{"compound": "ErMnO3", "space_group": "P63cm", "method": "r²SCAN+U", "net moment without 4f moments [μB per formula unit]": 1.33, "magnetisation without 4f moments [T]": 0.26}
{"compound": "Al₈Mn₄Pr", "space_group": "I4/mmm, #139", "method": "r²SCAN", "net moment without 4f moments [μB per formula unit]": 0.00}
{"compound": "Co₁₂Tm₂P₇", "space_group": "P6̄, #174", "method": "r²SCAN", "net moment without 4f moments [μB per formula unit]": 6.46, "magnetisation without 4f moments [T]": 0.31, "spin polarisation at Fermi level percent without 4f moments": 27}
{"compound": "Er2Co3Ge5", "space_group": "C2/c", "method": "r²SCAN", "net moment without 4f moments [μB per formula unit]": 1.28, "magnetisation without 4f moments [T]": 0.094, "spin polarisation at Fermi level percent without 4f moments": -8}